First-principles data

| crystal | space group | theory | result |
|---|---|---|---|
| monoclinic LiSb3O8 | P21/c | DFT (r2SCAN) | mean Bader charge (Li) 0.91 e; mean Bader charge (Sb) 3.11 e; mean Bader charge (O) -1.28 e |
| monoclinic Ti6CuAl3 | P21/m | DFT (r2SCAN) | mean Bader charge (Ti) 0.64 e; mean Bader charge (Cu) -1.13 e; mean Bader charge (Al) -0.91 e |
| trigonal Na8BaSr3 | P3m1 | DFT (r2SCAN) | mean Bader charge (Ba) 0.52 e |
| orthorhombic YAuTe2 | Ima2 | r2SCAN+rVV10 | mean Bader charge (Y) 1.82 e; mean Bader charge (Au) -0.44 e; mean Bader charge (Te) -0.69 e |
| orthorhombic BaCaPdSi3 | Fmmm | DFT (r2SCAN) | mean Bader charge (Ba) 1.22 e; mean Bader charge (Ca) 1.46 e; mean Bader charge (Pd) -1.14 e; mean Bader charge (Si) -0.51 e |
| orthorhombic SrMg2MnN4 | Pmn21 | DFT (r2SCAN) | mean Bader charge (Sr) 1.50 e; mean Bader charge (Mg) 1.69 e; mean Bader charge (Mn) 1.65 e; mean Bader charge (N) -1.63 e |
| trigonal La6Ag2Au | P-3m1 | DFT (r2SCAN) | mean Bader charge (La) 0.76 e; mean Bader charge (Ag) -1.50 e; mean Bader charge (Au) -1.53 e |
| orthorhombic manganese orthoborate (Mn3(BO3)2) | Pnnm | r2SCAN+U | mean Bader charge (Mn) 1.56 e; mean Bader charge (B) 2.40 e; mean Bader charge (O) -1.58 e |
| orthorhombic La3Pt4In4 | Immm | DFT (r2SCAN) | mean Bader charge (La) 1.57 e; mean Bader charge (Pt) -1.53 e; mean Bader charge (In) 0.35 e |
| Pd8SiBi2 | C2/m | DFT (r2SCAN) | mean Bader charge (Pd) -0.29 e; mean Bader charge (Si) 1.19 e; mean Bader charge (Bi) 0.56 e |
| monoclinic Ba3Ag3Sn8 | C2/m | DFT (r2SCAN) | mean Bader charge (Ba) 1.23 e; mean Bader charge (Ag) -0.37 e; mean Bader charge (Sn) -0.32 e |
| hexagonal Sr5Mn3O12F | P63/m | r2SCAN+U | mean Bader charge (Sr) 1.67 e; mean Bader charge (Mn) 1.95 e; mean Bader charge (O) -1.11 e; mean Bader charge (F) -0.86 e |
| Li3U2PuS6 | C2/m | DFT (r2SCAN) | mean Bader charge (Li) 0.91 e; mean Bader charge (U) 1.93 e; mean Bader charge (Pu) 1.68 e; mean Bader charge (S) -1.38 e |
| tetragonal La2AsTe | P4/mmm | r2SCAN+rVV10 | mean Bader charge (La) 1.59 e; mean Bader charge (As) -1.76 e; mean Bader charge (Te) -1.41 e |
| TaNbNiRh | P4mm | DFT (r2SCAN) | mean Bader charge (Ta) 0.75 e; mean Bader charge (Nb) 0.78 e; mean Bader charge (Ni) -0.58 e; mean Bader charge (Rh) -0.96 e |
| B2 LuIr | - | DFT (r2SCAN) | mean Bader charge (Lu) 1.63 e; mean Bader charge (Ir) -1.63 e |
| tetragonal AgGa2Se4 | P-42m | r2SCAN+rVV10 | mean Bader charge (Ag) 0.34 e; mean Bader charge (Ga) 1.07 e; mean Bader charge (Se) -0.62 e |
| Mn2Al3 | P-1 | DFT (r2SCAN) | mean Bader charge (Mn) -0.60 e; mean Bader charge (Al) 0.40 e |
| CaMo3O(PO4)3 | P21/m | r2SCAN+U | mean Bader charge (Ca) 1.70 e; mean Bader charge (Mo) 2.06 e; mean Bader charge (P) 3.88 e; mean Bader charge (O) -1.50 e |
| C7H8ClNOZn | P212121 | r2SCAN+rVV10 | mean Bader charge (N) -1.36 e; mean Bader charge (H) 0.06 e; mean Bader charge (Zn) 1.26 e; mean Bader charge (C) 0.22 e; mean Bader charge (O) -1.22 e; mean Bader charge (Cl) -0.68 e |
| orthorhombic ZrFeZn2 | Cmcm | DFT (r2SCAN) | mean Bader charge (Zr) 1.43 e; mean Bader charge (Fe) -0.45 e; mean Bader charge (Zn) -0.49 e |
| MnTa2Te4 | C2/m | DFT (r2SCAN) | mean Bader charge (Mn) 0.97 e; mean Bader charge (Ta) 1.10 e; mean Bader charge (Te) -0.79 e |
| orthorhombic Ca3GaSi3 | Imm2 | DFT (r2SCAN) | mean Bader charge (Ca) 1.35 e; mean Bader charge (Ga) -0.61 e; mean Bader charge (Si) -1.15 e |
| orthorhombic Sc2Ag | Pnma | DFT (r2SCAN) | mean Bader charge (Sc) 1.36 e; mean Bader charge (Ag) -2.71 e |
| triclinic C15H9ClO2 | P-1 | r2SCAN+rVV10 | mean Bader charge (C) 0.13 e; mean Bader charge (H) 0.08 e; mean Bader charge (O) -1.20 e; mean Bader charge (Cl) -0.27 e |
| triclinic Na2Cu2NpTe4 | P-1 | r2SCAN+rVV10 | mean Bader charge (Na) 0.86 e; mean Bader charge (Cu) 0.18 e; mean Bader charge (Np) 1.65 e; mean Bader charge (Te) -0.93 e |
| monoclinic BaBr2·2H2O | C2/c | DFT (r2SCAN) | mean Bader charge (Ba) 1.65 e; mean Bader charge (O) -1.26 e; mean Bader charge (H) 0.60 e; mean Bader charge (Br) -0.77 e |
| orthorhombic Cs2Ag2ZrSe4 | C222 | r2SCAN+rVV10 | mean Bader charge (Cs) 0.80 e; mean Bader charge (Ag) 0.19 e; mean Bader charge (Zr) 1.86 e; mean Bader charge (Se) -0.96 e |
| cubic Mg6NiO8 | Fm-3m | r2SCAN+U | mean Bader charge (Mg) 1.75 e; mean Bader charge (Ni) 1.48 e; mean Bader charge (O) -1.50 e |
| monoclinic FrLi5(BO3)2 | C2/c | DFT (r2SCAN) | mean Bader charge (Fr) 0.86 e; mean Bader charge (Li) 0.89 e; mean Bader charge (B) 2.40 e; mean Bader charge (O) -1.68 e |
| tetragonal Sr2AuSn | P4/mmm | DFT (r2SCAN) | mean Bader charge (Sr) 1.34 e; mean Bader charge (Au) -1.34 e; mean Bader charge (Sn) -1.33 e |
| LaPd2Ge2 | P4/nmm | DFT (r2SCAN) | mean Bader charge (La) 1.61 e; mean Bader charge (Pd) -0.73 e; mean Bader charge (Ge) -0.07 e |